Simulation summary

* orthorhombic Fe6Ta5Ti (space group Immm, #71): r²SCAN V_zz(Ti) -0.12 ×10²¹ V/m², asymmetry parameter of the electric field gradient at Ti 0.73, modulus of the titanium nuclear quadrupole coupling e²Qq/h 0.708 MHz, highest ν_NQR(Ti) 0.143 MHz
* LaSnSb2 (space group C2221): r²SCAN+rVV10 V_zz(La) -3.73 ×10²¹ V/m², asymmetry parameter of the electric field gradient at La 0.27, modulus of the lanthanum nuclear quadrupole coupling e²Qq/h 18.6 MHz, highest ν_NQR(La) 3.95 MHz, V_zz(Sn) -5.74 ×10²¹ V/m², asymmetry parameter of the electric field gradient at Sn 0.02
* trigonal potassium lithium sulphate: r²SCAN V_zz(K) -1.50 ×10²¹ V/m², asymmetry parameter of the electric field gradient at K 0.00, modulus of the potassium nuclear quadrupole coupling e²Qq/h 2.19 MHz, highest ν_NQR(K) 1.10 MHz, V_zz(Li) 0.053 ×10²¹ V/m², asymmetry parameter of the electric field gradient at Li 0.00
* Nb2V2CoNi (space group Amm2): r²SCAN V_zz(Co) 1.21 ×10²¹ V/m², asymmetry parameter of the electric field gradient at Co 0.74, modulus of the cobalt nuclear quadrupole coupling e²Qq/h 12.3 MHz, highest ν_NQR(Co) 2.47 MHz, V_zz(Ni) 2.99 ×10²¹ V/m², asymmetry parameter of the electric field gradient at Ni 0.99